First-principles data

crystal & symmetry & system & theory & remark & result \\
\hline
cesium erbium cadmium telluride CsErCdTe$_3$ & No. 63 & cesium vacancy, optimal growth conditions for forming the defect & r2SCAN+rVV10 with HSE06 band edges & - & defect formation energy ΔH$_D$,q (q = 0, E$_F$ = E$_V$) 1.16 eV; defect formation energy ΔH$_D$,q (q = -1, E$_F$ = E$_V$) 1.21 eV \\
Mg2TeSe & Cm & Pm on Mg's site, site 2a at 0.75 0 0.21, in the growth that favours it most & r2SCAN+rVV10 with HSE06 band edges & further charges may be stable & defect formation energy ΔH$_D$,q (q = +1, E$_F$ = E$_V$) -0.74 eV; defect formation energy ΔH$_D$,q (q = 0, E$_F$ = E$_V$) 1.62 eV; defect formation energy ΔH$_D$,q (q = -1, E$_F$ = E$_V$) 4.90 eV; defect formation energy ΔH$_D$,q (q = -2, E$_F$ = E$_V$) 8.56 eV \\
SrLaSbTe & No. 160 & fluorine-for-tellurium substitution, optimal growth conditions for forming the defect & r2SCAN+rVV10 with HSE06 band edges & - & defect formation energy ΔH$_D$,q (q = +1, E$_F$ = E$_V$) 0.38 eV; defect formation energy ΔH$_D$,q (q = 0, E$_F$ = E$_V$) 1.28 eV \\
wurtzite-stannite Cu$_2$CdSiS$_4$ & - & nickel-for-copper substitution, optimal growth conditions for forming the defect & r2SCAN with HSE06 band edges & - & defect formation energy ΔH$_D$,q (q = +1, E$_F$ = E$_V$) -0.26 eV; defect formation energy ΔH$_D$,q (q = 0, E$_F$ = E$_V$) 0.56 eV; defect formation energy ΔH$_D$,q (q = -1, E$_F$ = E$_V$) 2.56 eV \\
luzonite Ga$_3$AlAs$_4$ & - & manganese-for-gallium substitution, optimal growth conditions for forming the defect & r2SCAN with HSE06 band edges & - & defect formation energy ΔH$_D$,q (q = +2, E$_F$ = E$_V$) 1.92 eV; defect formation energy ΔH$_D$,q (q = -2, E$_F$ = E$_V$) 3.82 eV \\
CuPt-ordered GaAlAs$_2$ & - & hydrogen interstitial, optimal growth conditions for forming the defect & r2SCAN with HSE06 band edges & - & defect formation energy ΔH$_D$,q (q = +1, E$_F$ = E$_V$) 1.35 eV; defect formation energy ΔH$_D$,q (q = -1, E$_F$ = E$_V$) 2.99 eV \\
silver tantalum oxide Ag$_2$Ta$_4$O$_{11}$ & No. 167 & carbon-for-oxygen substitution, at (0.03, 0.28, 0.53), Wyckoff 36f, μ$_i$ from equilibrium with the crystal's decomposition phases & r2SCAN with HSE06 band edges & further charges may be stable & defect formation energy ΔH$_D$,q (q = +2, E$_F$ = E$_V$) 4.69 eV; defect formation energy ΔH$_D$,q (q = 0, E$_F$ = E$_V$) 9.47 eV; defect formation energy ΔH$_D$,q (q = -1, E$_F$ = E$_V$) 11.42 eV; defect formation energy ΔH$_D$,q (q = -2, E$_F$ = E$_V$) 13.67 eV \\
Cu2MgSiSeS3 & Cm & N on S's site, site 2a at 0.89 0 0.73, in the growth that favours it most & r2SCAN with HSE06 band edges & further charges may be stable & defect formation energy ΔH$_D$,q (q = 0, E$_F$ = E$_V$) 2.39 eV; defect formation energy ΔH$_D$,q (q = -1, E$_F$ = E$_V$) 3.16 eV \\
Hf$_2$N$_2$Se & No. 194 & nitrogen-on-selenium antisite, optimal growth conditions for forming the defect & r2SCAN with HSE06 band edges & - & defect formation energy ΔH$_D$,q (q = 0, E$_F$ = E$_V$) 3.02 eV; defect formation energy ΔH$_D$,q (q = -1, E$_F$ = E$_V$) 3.03 eV \\
cesium lithium titanium oxide Cs$_3$LiTi$_7$O$_{16}$ & No. 1 & aluminum-for-titanium substitution, at (0.2, 0.1, 0.62) on Wyckoff site 1a, growth optimized to form this defect & r2SCAN with HSE06 band edges & - & defect formation energy ΔH$_D$,q (q = +1, E$_F$ = E$_V$) 1.15 eV; defect formation energy ΔH$_D$,q (q = 0, E$_F$ = E$_V$) 1.66 eV; defect formation energy ΔH$_D$,q (q = -1, E$_F$ = E$_V$) 2.71 eV \\
calcium magnesium oxide Ca$_2$MgO$_3$ & No. 164 & hydrogen interstitial, optimal growth conditions for forming the defect & r2SCAN with HSE06 band edges & - & defect formation energy ΔH$_D$,q (q = +1, E$_F$ = E$_V$) -1.45 eV; defect formation energy ΔH$_D$,q (q = -1, E$_F$ = E$_V$) 6.37 eV \\
barium gallium tin hydride BaGaSnH & No. 156 & magnesium-for-gallium substitution, host decomposition products as atomic reservoirs & r2SCAN with HSE06 band edges & - & defect formation energy ΔH$_D$,q (q = +1, E$_F$ = E$_V$) 1.21 eV; defect formation energy ΔH$_D$,q (q = 0, E$_F$ = E$_V$) 0.71 eV; defect formation energy ΔH$_D$,q (q = -1, E$_F$ = E$_V$) 0.72 eV \\
mercury cadmium oxide HgCd$_2$O$_3$ & No. 166 & mercury vacancy, host decomposition products as atomic reservoirs & r2SCAN with HSE06 band edges & further charges may be stable & defect formation energy ΔH$_D$,q (q = +2, E$_F$ = E$_V$) 0.64 eV; defect formation energy ΔH$_D$,q (q = +1, E$_F$ = E$_V$) 0.99 eV; defect formation energy ΔH$_D$,q (q = -2, E$_F$ = E$_V$) 5.47 eV \\
zinc-blende silicon carbide & - & indium-for-silicon substitution, optimal growth conditions for forming the defect & r2SCAN with HSE06 band edges & further charges may be stable & defect formation energy ΔH$_D$,q (q = 0, E$_F$ = E$_V$) 4.23 eV; defect formation energy ΔH$_D$,q (q = -1, E$_F$ = E$_V$) 4.83 eV \\
GeS2 & I-42d & Sb on Ge's site, in the growth that favours it most & r2SCAN with HSE06 band edges & - & defect formation energy ΔH$_D$,q (q = +1, E$_F$ = E$_V$) -0.53 eV; defect formation energy ΔH$_D$,q (q = 0, E$_F$ = E$_V$) 1.21 eV; defect formation energy ΔH$_D$,q (q = -1, E$_F$ = E$_V$) 3.18 eV \\
RuTe2 & Pa-3 & Te vacancy, in the growth that favours it most & r2SCAN with HSE06 band edges & - & defect formation energy ΔH$_D$,q (q = +2, E$_F$ = E$_V$) 1.84 eV; defect formation energy ΔH$_D$,q (q = +1, E$_F$ = E$_V$) 2.37 eV; defect formation energy ΔH$_D$,q (q = 0, E$_F$ = E$_V$) 3.07 eV \\
strontium thorium bromide SrThBr$_6$ & No. 51 & tantalum-for-thorium substitution, optimal growth conditions for forming the defect & r2SCAN+rVV10 with HSE06 band edges & - & defect formation energy ΔH$_D$,q (q = +2, E$_F$ = E$_V$) 0.62 eV; defect formation energy ΔH$_D$,q (q = +1, E$_F$ = E$_V$) 0.35 eV; defect formation energy ΔH$_D$,q (q = 0, E$_F$ = E$_V$) 1.88 eV; defect formation energy ΔH$_D$,q (q = -1, E$_F$ = E$_V$) 4.42 eV \\
gallium(II) sulfide & No. 166 & nitrogen-for-sulfur substitution, optimal growth conditions for forming the defect & r2SCAN+rVV10 with HSE06 band edges & - & defect formation energy ΔH$_D$,q (q = 0, E$_F$ = E$_V$) 2.20 eV; defect formation energy ΔH$_D$,q (q = -1, E$_F$ = E$_V$) 2.61 eV \\
KAgHfTe2Se & P21/m & Tb on Ag's site, in the growth that favours it most & r2SCAN+rVV10 with HSE06 band edges & further charges may be stable & defect formation energy ΔH$_D$,q (q = +2, E$_F$ = E$_V$) 1.77 eV; defect formation energy ΔH$_D$,q (q = +1, E$_F$ = E$_V$) 2.05 eV \\
zinc indium aluminum oxide ZnInAlO$_4$ & No. 63 & zinc-on-indium antisite, optimal growth conditions for forming the defect & r2SCAN with HSE06 band edges & further charges may be stable & defect formation energy ΔH$_D$,q (q = 0, E$_F$ = E$_V$) 1.59 eV; defect formation energy ΔH$_D$,q (q = -1, E$_F$ = E$_V$) 2.74 eV \\
ZnGa$_2$SiAs$_4$ & No. 121 & phosphorus-for-silicon substitution, optimal growth conditions for forming the defect & r2SCAN with HSE06 band edges & - & defect formation energy ΔH$_D$,q (q = +1, E$_F$ = E$_V$) 0.35 eV; defect formation energy ΔH$_D$,q (q = 0, E$_F$ = E$_V$) 1.57 eV; defect formation energy ΔH$_D$,q (q = -1, E$_F$ = E$_V$) 2.98 eV; defect formation energy ΔH$_D$,q (q = -2, E$_F$ = E$_V$) 5.07 eV; defect formation energy ΔH$_D$,q (q = -3, E$_F$ = E$_V$) 7.26 eV \\
chalcopyrite InGaP$_2$ & No. 122 & phosphorus vacancy, optimal growth conditions for forming the defect & r2SCAN with HSE06 band edges & - & defect formation energy ΔH$_D$,q (q = -3, E$_F$ = E$_V$) 7.61 eV \\
tetragonal strontium stannate & - & tin vacancy, optimal growth conditions for forming the defect & r2SCAN with HSE06 band edges & - & defect formation energy ΔH$_D$,q (q = +3, E$_F$ = E$_V$) 2.70 eV; defect formation energy ΔH$_D$,q (q = +1, E$_F$ = E$_V$) 5.21 eV; defect formation energy ΔH$_D$,q (q = 0, E$_F$ = E$_V$) 6.48 eV; defect formation energy ΔH$_D$,q (q = -1, E$_F$ = E$_V$) 8.26 eV; defect formation energy ΔH$_D$,q (q = -3, E$_F$ = E$_V$) 11.89 eV \\
α-lithium orthoborate & - & native lithium interstitial, optimal growth conditions for forming the defect & r2SCAN with HSE06 band edges & - & defect formation energy ΔH$_D$,q (q = +1, E$_F$ = E$_V$) -3.51 eV \\
B & Pnnm & B vacancy, site 4g at 0.33 0.98 0, in the growth that favours it most & r2SCAN with HSE06 band edges & - & defect formation energy ΔH$_D$,q (q = +1, E$_F$ = E$_V$) 0.32 eV; defect formation energy ΔH$_D$,q (q = 0, E$_F$ = E$_V$) 1.42 eV; defect formation energy ΔH$_D$,q (q = -1, E$_F$ = E$_V$) 3.43 eV \\
CdGaAsS & R3m & Ga vacancy, in the growth that favours it most & r2SCAN with HSE06 band edges & - & defect formation energy ΔH$_D$,q (q = +3, E$_F$ = E$_V$) 1.72 eV; defect formation energy ΔH$_D$,q (q = +2, E$_F$ = E$_V$) 2.53 eV; defect formation energy ΔH$_D$,q (q = +1, E$_F$ = E$_V$) 2.77 eV; defect formation energy ΔH$_D$,q (q = -1, E$_F$ = E$_V$) 4.18 eV; defect formation energy ΔH$_D$,q (q = -2, E$_F$ = E$_V$) 4.65 eV; defect formation energy ΔH$_D$,q (q = -3, E$_F$ = E$_V$) 5.91 eV \\
Zn$_2$SeS & No. 160 & manganese-for-zinc substitution, at (0, 0, 0) on Wyckoff site 3a, growth optimized to form this defect & r2SCAN with HSE06 band edges & - & defect formation energy ΔH$_D$,q (q = -1, E$_F$ = E$_V$) 3.70 eV \\
silver magnesium aluminum selenide AgMg$_2$AlSe$_4$ & No. 121 & selenium vacancy, optimal growth conditions for forming the defect & r2SCAN+rVV10 with HSE06 band edges & - & defect formation energy ΔH$_D$,q (q = +2, E$_F$ = E$_V$) 0.88 eV; defect formation energy ΔH$_D$,q (q = 0, E$_F$ = E$_V$) 2.81 eV; defect formation energy ΔH$_D$,q (q = -1, E$_F$ = E$_V$) 5.60 eV; defect formation energy ΔH$_D$,q (q = -2, E$_F$ = E$_V$) 9.17 eV \\
low quartz (silica) & - & antimony-for-silicon substitution, optimal growth conditions for forming the defect & r2SCAN with HSE06 band edges & - & defect formation energy ΔH$_D$,q (q = +1, E$_F$ = E$_V$) -1.03 eV; defect formation energy ΔH$_D$,q (q = 0, E$_F$ = E$_V$) 2.43 eV; defect formation energy ΔH$_D$,q (q = -1, E$_F$ = E$_V$) 6.67 eV; defect formation energy ΔH$_D$,q (q = -2, E$_F$ = E$_V$) 14.88 eV \\
cadmium beryllium sulfide CdBeS$_2$ & No. 33 & cadmium vacancy, optimal growth conditions for forming the defect & r2SCAN with HSE06 band edges & further charges may be stable & defect formation energy ΔH$_D$,q (q = +4, E$_F$ = E$_V$) 1.26 eV; defect formation energy ΔH$_D$,q (q = +2, E$_F$ = E$_V$) 0.80 eV; defect formation energy ΔH$_D$,q (q = +1, E$_F$ = E$_V$) 1.65 eV; defect formation energy ΔH$_D$,q (q = 0, E$_F$ = E$_V$) 2.48 eV; defect formation energy ΔH$_D$,q (q = -1, E$_F$ = E$_V$) 3.29 eV; defect formation energy ΔH$_D$,q (q = -2, E$_F$ = E$_V$) 4.67 eV \\
MgHgCd2S4 & I-42m & Hg on Cd's site, in the growth that favours it most & r2SCAN+rVV10 with HSE06 band edges & - & defect formation energy ΔH$_D$,q (q = +2, E$_F$ = E$_V$) 0.27 eV; defect formation energy ΔH$_D$,q (q = +1, E$_F$ = E$_V$) 0.46 eV; defect formation energy ΔH$_D$,q (q = 0, E$_F$ = E$_V$) 0.10 eV \\
MgGa$_2$SiAs$_4$ & No. 121 & zinc-for-gallium substitution, optimal growth conditions for forming the defect & r2SCAN with HSE06 band edges & - & defect formation energy ΔH$_D$,q (q = 0, E$_F$ = E$_V$) 0.98 eV; defect formation energy ΔH$_D$,q (q = -1, E$_F$ = E$_V$) 1.01 eV \\